r²SCAN run on RaLaMgRuO6 [I-4] finished: Neel temperature = 33 K, mean field temperature = 72 K, Curie Weiss temperature = -166 K, magnon bandwidth = 21 meV, fastest magnon speed = 13 km/s, slowest magnon speed = 1.6 km/s